First-principles data

K4Nb6O17 [Pna21]
functional: LDA
highest phonon at Γ with LO-TO splitting: 946 cm⁻¹

brucite (magnesium hydroxide)
functional: PBEsol
highest phonon at Γ with LO-TO splitting: 3701 cm⁻¹